Simulation summary

When the (11-20) surface of Co2Fe (P-3m1, trigonal) (film thickness 7.9 Å) is calculated with r2SCAN, the net magnetic moment is 2.2 μB/atom.